Calculations on monoclinic PS₂ (C2) with r²SCAN+D3(BJ) yield a volume of the unit cell (24 atoms) of 549.4 Å³ and a volume per atom of 22.89 Å³.
With r²SCAN+U+rVV10, we obtain for tetragonal CoTl₅Cl₈ (I4̄m2) a volume of the conventional unit cell of 949.2 Å³, a number of formula units Z of 2 and a volume per atom of 33.90 Å³.
Calculations on CuSn3O4 (P4mm) with rev-vdW-DF2 yield a cell volume V (8 atoms) of 133.9 Å³.
Calculations on cubic IrTiTa₂ (Fm3̄m) with rVV10 yield a volume of the conventional unit cell of 267.5 Å³ and a number of formula units Z of 4.
With r²SCAN+U, we obtain for trigonal NiBaO₂ (P3₁21) a cell volume of 199.7 Å³ and a number of formula units Z of 3.
Calculations on tetragonal CrTiN (P4/nmm) with r²SCAN+rVV10 yield a volume of the conventional unit cell (Z = 2) of 61.30 Å³ and a volume per atom of 10.22 Å³.
Calculations on monoclinic Tl₄AsI₇ (C2/m) with r²SCAN+rVV10 yield a volume of the unit cell (24 atoms) of 972.2 Å³ and a volume per atom of 40.51 Å³.
Calculations on orthorhombic NbAgK₂S₄ (Fddd) with r²SCAN+rVV10 yield a unit-cell volume of 1724 Å³, a number of formula units Z of 8 and a volume per atom of 26.94 Å³.
With PBEsol, we obtain for Hf2CAs (R-3m) a unit-cell volume (hexagonal axes) of 186.9 Å³ and a number of atoms in the cell of 12.
With r2SCAN, we obtain for trigonal ordered Cd₀.₅Hg₀.₅Te (P3m1) a cell volume (8 atoms) of 283.3 Å³.
With PBEsol, we obtain for CaPd4Te2 (P42/mnm) a unit-cell volume (14 atoms) of 268.8 Å³.
With MACE-MPA-0 (machine-learned potential), we obtain for alpha-Sn (Fd3̄m) a conventional cell volume of 286.4 Å³ and a number of atoms in the cell of 8.
With PBE, we obtain for hexagonal VN (P6₃/mmc) a unit cell volume (Z = 4) of 69.41 Å³.
Calculations on K2NaLiZn2O4 (Cm) with MACE-MPA-0 (machine-learned potential) yield a unit cell volume of 301.3 Å³ and a number of formula units Z of 2.
Calculations on hexagonal TaS (P6̄m2) with r2SCAN yield a volume of the unit cell (Z = 1) of 30.75 Å³ and a volume per atom of 15.38 Å³.
Calculations on hexagonal InPtPdY (P6₃mc) with r2SCAN yield a volume of the unit cell of 161.5 Å³, a number of formula units Z of 2 and a volume per atom of 20.19 Å³.
Calculations on orthorhombic Cu₂K₂PTe (Pmmn) with r²SCAN+rVV10 yield a volume of the conventional unit cell (12 atoms) of 301.7 Å³.
Calculations on pilsenite (Bi₄Te₃) with PET-OMAD-S+D3(BJ) (machine-learned potential) yield a conventional cell volume (hexagonal axes, Z = 3) of 665.9 Å³.
Calculations on tetragonal Sn₂Ir₃CoSc₆ (I4mm) with r2SCAN yield a unit cell volume of 447.3 Å³ and a number of atoms in the cell of 24.
Calculations on rhombohedral ThGe₂O₆ (R32) with PBEsol yield a unit cell volume (hexagonal axes, 27 atoms) of 307.8 Å³.
Calculations on Hg2OS (Cm) with r2SCAN yield a conventional cell volume of 330.2 Å³ and a number of formula units Z of 4.
With PBEsol, we obtain for rock-salt ZrN (Fm3̄m) a unit cell volume (Z = 4) of 94.32 Å³.
Calculations on Ta3W2Ru (P3m1) with LDA yield a volume of the conventional unit cell of 94.79 Å³ and a number of atoms in the cell of 6.
With r2SCAN, we obtain for Na2BeCl4 (Fddd) a volume of the unit cell (Z = 8) of 1296 Å³.
With r2SCAN, we obtain for trigonal Al₃Cu₂ (P3̄m1) a volume of the unit cell (5 atoms) of 72.50 Å³.
With revTPSS, we obtain for L10 GaMn (P4/mmm) a unit cell volume (2 atoms) of 25.74 Å³ and a volume per atom of 12.87 Å³.
With r2SCAN, we obtain for GaCrO3 (R-3) a unit-cell volume (hexagonal axes, 30 atoms) of 290.4 Å³.
With PBEsol, we obtain for orthorhombic VTi₃O₈ (C222) a unit cell volume (24 atoms) of 267.9 Å³.
Calculations on tetragonal CaCo₂SiSn (I4mm) with MACE-MPA-0 (machine-learned potential) yield a unit cell volume of 171.5 Å³ and a number of formula units Z of 2.
With SevenNet-l3i5 (machine-learned potential), we obtain for Nb4C2PS (P-6m2) a cell volume (Z = 1) of 111.5 Å³ and a volume per atom of 13.94 Å³.
Calculations on triclinic C₁₆H₁₇F₃N₂O₂ (P1̄) with r²SCAN+rVV10 yield a volume of the unit cell of 720.0 Å³ and a number of formula units Z of 2.
Calculations on hexagonal BeNi₃Sc₂ (P6₃/mmc) with r2SCAN yield a cell volume V of 157.2 Å³ and a number of atoms in the cell of 12.